DFT results

formula; space group; functional; remark; result
monoclinic Rb2Ba2IrO6; C2/m; r²SCAN; -; cell volume (22 atoms) 453.4 Å³
CsAgTe; Cmcm; r²SCAN; -; "cell volume (12 atoms) 515.9 Å³; volume per atom 42.99 Å³"
tetragonal Ba2Ag7In; P-4m2; r²SCAN; -; "cell volume 254.3 Å³; number of formula units Z 1"
monoclinic Ni2BiPTe2; Pm; BEEF-vdW; -; cell volume (Z = 1) 138.1 Å³
Ag2HgCl2Br2; C2; GFN1-xTB (tight binding); doubtful: it relaxed to a cell whose proportions differ from the given one's by over 8%; cell volume (14 atoms) 452.4 Å³
orthorhombic InSbSe3; Pnma; r²SCAN+rVV10; -; "cell volume 542.0 Å³; number of formula units Z 4"
Sc3Ga; P63/mmc; PBEsol; -; "cell volume 162.0 Å³; number of formula units Z 2"
orthorhombic HgZn3SeS3; Pmm2; Stillinger-Weber (force field); -; "cell volume 175.4 Å³; number of formula units Z 1"
tetragonal PrZrSb; I4/mmm; r²SCAN+rVV10; -; "cell volume 326.3 Å³; number of atoms in the cell 12"
trigonal In6NP2As3; P3m1; PBEsol; -; "cell volume (12 atoms) 299.9 Å³; volume per atom 24.99 Å³"
cubic SrLaV2O6; Fm-3m; r²SCAN; -; "cell volume 462.8 Å³; number of formula units Z 4"
orthorhombic PbMn2O4; Ama2; r²SCAN+U+rVV10; -; "cell volume 345.2 Å³; number of atoms in the cell 28; volume per atom 12.33 Å³"